| Compound | Space group | System | Method | Remark | Result |
|---|---|---|---|---|---|
| tetragonal Sr5Si3 | I4/mcm | - | HSE06 with spin–orbit coupling | - | intrinsic a-axis thermopower at 300 K 56 μV/K; intrinsic a-axis thermopower at 600 K 35 μV/K; intrinsic a-axis thermopower at 900 K 7 μV/K; intrinsic Seebeck coefficient along the c axis at 300 K -29 μV/K; intrinsic Seebeck coefficient along the c axis at 600 K -42 μV/K; intrinsic Seebeck coefficient along the c axis at 900 K -35 μV/K |
| rhombohedral BaAgZn2 | R-3m | - | DFT (r2SCAN) | - | C11 89.1 GPa; C12 41.2 GPa; C13 20.3 GPa; C33 61.9 GPa; C44 4.2 GPa; C14 6.2 GPa |
| rhodium(111)/hafnium oxide (−111) (baddeleyite type) interface | - | - | r²SCAN+rVV10 | this method failed a lab check: a work of adhesion's change between two substrates | ideal work of separation 1.47 J/m^2; interfacial work of adhesion (bounded above by 2γ of the metal) 1.47 J/m^2; contact angle θ 117 degrees |
| hexagonal NbWFe4(10-11) surface | P63mc | - | DFT (r2SCAN) | - | surface energy per unit area 2.87 J/m^2 |
| monoclinic TaNbSe3 | P21/m | - | DFT (r2SCAN) | - | unscreened Drude ħω_p 1.96 eV; lowest of the three principal unscreened plasma energies 1.42 eV; lowest plasmon energy 21.17 eV; solar absorptance of an opaque sample 60 %; visible light transmittance of a 10 nm film 37 %; hyperbolic window width 0.00 eV |
| CaVOS2 | C2/m | - | DFT (r2SCAN) | - | ħω_p 1.17 eV; Drude plasma energy (maximum over directions) 1.50 eV; ρ0λ along the best axis 71.7 ×10⁻¹⁶ Ω m² |
| BaFe2Ga3 | Cmcm | - | DFT (r2SCAN) | - | principal component of the electric field gradient at the barium site -14.6 ×10²¹ V/m²; ηQ(Ba) 0.27; magnitude of e²qQ/h at the Ba site 83.5 MHz; highest Ba NQR frequency 42.3 MHz; principal component of the electric field gradient at the iron site -9.15 ×10²¹ V/m²; ηQ(Fe) 0.40 |
| tetragonal La4Cu4O4Se3S | P4mm | - | DFT (r2SCAN) | - | volume 17.9 Å³ per atom |
| triclinic RaCoF6 | P-1 | - | r²SCAN+U shifted to the HSE06 gap | - | n at 589 nm along the indicatrix axis 44° from the crystallographic c axis 1.74; refractive index n at 34° from [010] (λ = 589 nm) 1.75; refractive index at 589 nm in a direction 48° from the a axis 1.76 |
| glassy InGeSe (atomic ratio In:Ge:Se = 5:8:87) | - | - | DFT (r2SCAN) | a learned potential made the glass | static dielectric constant ε0 9.952 |
| tetragonal BeZnSn2As4 | I-4 | - | r²SCAN with spin–orbit coupling | The undoped crystal's own electrons and holes change the coefficient by 10 μV/K or more up to 10¹⁸ per cm³ at 900 K, and the second set's often at heavier doping and lower temperature too. Those values hang on the gap, and on giving electrons and holes the same relaxation time. r2SCAN usually makes a gap too narrow. HSE06 gives these bands a gap of 1.09 eV | intrinsic S at T = 600 K (DOS scattering model) -527 μV/K; intrinsic S at T = 900 K (DOS scattering model) -321 μV/K |
| monoclinic NaFeVTe3 | P21/m | - | DFT (r2SCAN) | - | magnitude of the Fe spin magnetic moment with spin-orbit coupling 3.17 μ_B; magnitude of the V spin magnetic moment with spin-orbit coupling 1.97 μ_B; total spin magnetic moment with spin-orbit coupling 1.58 μB per formula unit |
| orthorhombic ordered In0.4Al0.6As | Cmc21 | - | r²SCANh | without LO-TO splitting | top zone-centre optical mode 358 cm⁻¹ |
| monoclinic ordered Mg0.5Zn1.5Ag | C2/m | - | DFT (r2SCAN) | - | volume-normalized absorption cross section of a small nanosphere in water (400–700 nm) 10 μm²/μm³; volume-normalized absorption cross section of a small nanosphere in water (700–1350 nm) 2.4 μm²/μm³ |
| orthorhombic Ba3PdAs2 | Pnma | - | r²SCAN+rVV10 | - | convex hull distance ΔE_hull 2 meV per atom; atomization energy per atom 4.07 eV atom⁻¹; ρ_calc 5.91 g/cc |
| LiMgPdSn-type VCoRuSi | - | - | DFT (r2SCAN) | - | interband ε2 at 0.5 eV 25; interband ε2 at 0.75 eV 25; interband ε2 at 1 eV 29; interband ε2 at 1.25 eV 19; interband ε2 at 1.5 eV 12; interband ε2 at 2 eV 12 |
| BeAl2SnN4 | Pc | - | DFT (r2SCAN) | - | shear modulus 115 GPa; modulus of elasticity in tension 286 GPa |
| orthorhombic ErAu3 | Pmmn | - | DFT (r2SCAN) | - | interband ε2 at 0.5 eV 67; interband ε2 at 0.75 eV 71; interband ε2 at 1 eV 37; interband ε2 at 1.25 eV 24; interband ε2 at 1.5 eV 18; interband ε2 at 2 eV 15 |
| tetragonal Au3Cu2Ge(110) surface | P4/mmm | t_film = 6.6 Å | hybrid DFT (HSE06) | - | DOS within ~0.2 eV of EF 0.346 states/eV per atom |
| PdSeO3 | P21/m | C on O's site, site 2e at 0.29 0.25 0.94 | r²SCAN+rVV10 with HSE06 band edges | further charges may be stable | (0/−) CTL above the VBM 1.85 eV; (0/−) CTL below the CBM 0.99 eV |
| cubic AuZn(110) on hexagonal boron nitride (0001), fit 2 | - | - | r²SCAN+rVV10 | - | shortest interatomic distance across the interface 3.32 Å; interface dipole 0.692 eV |
| tetragonal La2Ir4GaSb3 | P-4m2 | - | DFT (r2SCAN) | - | ħω_p 3.36 eV; rms Fermi velocity ⟨v_F²⟩^(1/2) 4.14 ×10⁵ m/s; product of resistivity and mean free path 19.4 ×10⁻¹⁶ Ω m²; smallest intraband plasma frequency 2.19 eV; Drude plasma energy (maximum over directions) 3.81 eV; ρ0λ along the best axis 15.2 ×10⁻¹⁶ Ω m² |
| junction between Ga0.375Al0.625N and Ga0.3125Al0.6875N, coherently strained to (10−10)-oriented Ga0.3125Al0.6875N | - | - | HSE06 with spin–orbit coupling | this method failed a lab check: barrier for holes | valence band lineup (Ga0.375Al0.625N measured from Ga0.3125Al0.6875N) 0.0596 eV |
| rhombohedral NdCo12B6(02-21) surface | R-3m | 2 Co termination above Co2B and, on the other side, Nd termination above 2 Co | DFT (r2SCAN) | - | average surface formation energy 2.41 J/m^2; mean direction-averaged surface stress (tensile positive) 2.0 N/m |
| triclinic C10H10N4 | P-1 | - | r²SCAN+rVV10 shifted to the HSE06 gap | - | photon energy at which the direct absorption coefficient reaches 1 μm⁻¹ 3.89 eV; theoretical excess of the optical onset over the energy gap 0.22 eV; photon energy at which the direct absorption coefficient reaches 10 μm⁻¹ 4.36 eV; α_direct at λ = 589 nm 0.00 per μm; limiting efficiency of a 0.5-micrometre-thick solar cell based on the direct absorption spectrum 0.2 % |
| orthorhombic LiNb6Cl19 | Pmma | point defect V_Nb, Wyckoff position 4j (0.19, 0.5, 0.28) | hybrid DFT (HSE06) | further charges may be stable | (0/−) CTL above the VBM 1.24 eV; (0/−) CTL below the CBM 0.44 eV |
| trigonal TlBaBiBr6 | P-31c | - | r²SCAN+rVV10 | - | theoretical electronic band gap 3.20 eV |
| trigonal ZrW2SSe5 | P3m1 | - | DFT (r2SCAN) | doubtful: it includes the strain energy of another functional's geometry | E_form -0.72 eV atom⁻¹ |
| orthorhombic Ti3FeRh2 | Cmmm | - | DFT (r2SCAN) | - | theoretical electronic band gap 0.00 eV |
| tetragonal lanthanum orthoantimonate | I41/a | - | hybrid DFT (HSE06) | - | volume 14.3 Å³ per atom |
| La2CuGe3 | Fmmm | - | DFT (r2SCAN) | - | hyperbolic window width 0.00 eV; mean imaginary part of the interband dielectric function from 800 to 2500 nm 23 |
| trigonal HfPd2O6 | P-31m | - | vdW-DF | - | E_form -1.57 eV atom⁻¹ |